DFT results

* ThCr2Si2-type Co2TlSe2 (space group I4/mmm): r²SCAN+rVV10 total magnetic moment per atom 0.00 μB per atom
* Tl4CO3Cl2 (space group Pmm2): r²SCAN+rVV10 total magnetic moment per atom 0.00 μB per atom
* SrAl2O4 (strontium aluminate) (space group Ama2): r²SCAN total magnetic moment per atom 0.00 μB per atom
* Mg2RaSb2 (space group P-3m1): r²SCAN+rVV10 total magnetic moment per atom 0.00 μB per atom